Computed values

Formula; Space group; Case; Theory; Excess volume of the cell with one added O atom over the pristine cell [Å^3]; Difference in total cell magnetic moment (with minus without one interstitial O atom) [μ_B]
CoCN2; P63/mmc; interstitial O; r²SCAN; 7.1; 0.00